Simulation summary

crystal; space group; theory; plasma frequency [eV]; rms Fermi velocity [×10⁵ m/s]; resistivity times mean free path [×10⁻¹⁶ Ω m²]; lowest plasma frequency [eV]; highest plasma frequency [eV]; resistivity times mean free path along best axis [×10⁻¹⁶ Ω m²]
Ba-Pd-In compound BaPd3In2; Cmcm, #63; r²SCAN; 3.42; 5.79; 25.7; 2.68; 3.91; 20.6